Q: What does r2SCAN+rVV10 give for Al2CaSe4 (Ama2)?
A: The cell volume is 700.6 Å³ and the number of atoms in the cell is 28.

Q: What does MACE-MPA-0+D3(BJ) (machine-learned potential) give for Sr2ZrSnO6 (Pmm2)?
A: The unit cell volume is 140.7 Å³ and the number of atoms in the cell is 10.

Q: What does GGA-PBEsol give for AuAg3In2 (P-6m2)?
A: The unit-cell volume is 110.8 Å³, the number of formula units Z is 1 and the volume per atom is 18.47 Å³.

Q: What does WC give for Cd2Zn2SeTe3 (Pmm2)?
A: The volume of the unit cell is 239.4 Å³ and the number of formula units Z is 1.

Task: estimate the r2SCANh result for W7PbCa23PoO48 (P1).
Answer: conventional cell volume 1038 Å³, number of formula units Z 1 and volume per atom 12.97 Å³

Task: estimate the MS2 result for Cu3Bi6S10I (Pnma).
Answer: volume of the conventional unit cell 1894 Å³ and number of formula units Z 4

Task: estimate the r2SCAN+rVV10 result for In2GeTe (I-42d).
Answer: unit cell volume (16 atoms) 515.4 Å³

Q: What does r2SCAN+rVV10 give for C13H13ClN4O (P-1)?
A: The conventional cell volume (Z = 2) is 606.7 Å³.

Task: estimate the GGA-PBEsol result for SnCu2Pd2 (C2/m).
Answer: volume of the unit cell (Z = 2) 145.0 Å³

Task: estimate the r²SCAN result for Cu2Mg2Au3 (I4mm).
Answer: unit-cell volume 223.6 Å³ and number of formula units Z 2

Task: estimate the r²SCAN result for FeNi4Pt4Au2 (R-3m).
Answer: unit-cell volume (hexagonal axes) 464.6 Å³ and number of atoms in the cell 33

Task: estimate the PBEsol+D3(BJ) result for HgBaRbAs (F-43m).
Answer: unit cell volume (16 atoms) 486.5 Å³

Q: What does GGA-PBE give for Ni8PdPtCo2 (Pm)?
A: The unit cell volume (Z = 1) is 141.1 Å³.

Task: estimate the SevenNet-0 (machine-learned potential) result for Cr2Y2CSi2 (C2/m).
Answer: unit-cell volume 231.4 Å³, number of atoms in the cell 14 and volume per atom 16.53 Å³

Q: What does r²SCAN give for SrMgCoGa2 (P4/mmm) (remark: doubtful)?
A: The unit cell volume is 103.6 Å³ and the number of formula units Z is 1.

Task: estimate the BEEF-vdW result for RbPb2Cl5 (P21/c).
Answer: volume of the conventional unit cell (Z = 4) 1007 Å³ and volume per atom 31.47 Å³

Q: What does r²SCAN give for RhRuNbSc (F-43m)?
A: The volume of the conventional unit cell (Z = 4) is 257.1 Å³.

Q: What does GGA-PBEsol give for Cu2BeI4 (I-42m)?
A: The volume of the conventional unit cell is 395.4 Å³ and the number of formula units Z is 2.

Q: What does r2SCAN+rVV10 give for MnP-type MoAs?
A: The cell volume V (Z = 4) is 129.0 Å³ and the volume per atom is 16.12 Å³.

Task: estimate the r2SCAN+rVV10 result for CaAl2Si2-type BaMg2As2 (P-3m1).
Answer: conventional cell volume 133.7 Å³, number of formula units Z 1 and volume per atom 26.73 Å³

Q: What does HSE give for WC-type MoN (P-6m2)?
A: The cell volume V is 19.69 Å³ and the number of atoms in the cell is 2.

Task: estimate the r²SCAN result for NpIn2SrF8 (Pmmm).
Answer: volume of the conventional unit cell (Z = 1) 211.9 Å³

Q: What does SOGGA give for AgCu2LiCl4 (I-4)?
A: The conventional cell volume is 324.2 Å³ and the number of atoms in the cell is 16.

Task: estimate the r²SCAN result for Zn3Rh2NiMg3 (P-62m).
Answer: unit cell volume 133.2 Å³, number of atoms in the cell 9 and volume per atom 14.80 Å³

Q: What does r2SCANh give for rock-salt SrO (Fm-3m)?
A: The unit cell volume (Z = 4) is 136.7 Å³.

Task: estimate the r²SCAN result for Ga4In2P2Sb3As (P1).
Answer: conventional cell volume (Z = 1) 318.9 Å³

Q: What does HSE give for Mo2SnO8 (P2/c)?
A: The unit cell volume (Z = 2) is 269.9 Å³.

Task: estimate the r²SCAN result for AuCaBaAs (F-43m).
Answer: unit cell volume 446.9 Å³ and number of atoms in the cell 16

Task: estimate the r²SCAN result for orthorhombic perovskite NaSbO3.
Answer: unit-cell volume 225.6 Å³ and number of formula units Z 4

Task: estimate the SevenNet-0 (machine-learned potential) result for SnK4Te4 (P-43m).
Answer: cell volume 394.5 Å³, number of formula units Z 1 and volume per atom 43.83 Å³

Q: What does r²SCAN give for Al4Rh3Fe (Im-3m)?
A: The unit-cell volume is 204.6 Å³ and the number of formula units Z is 2.

Q: What does vdW-DF3-opt2 give for W5Ta (Cmmm)?
A: The volume of the unit cell is 193.5 Å³ and the number of atoms in the cell is 12.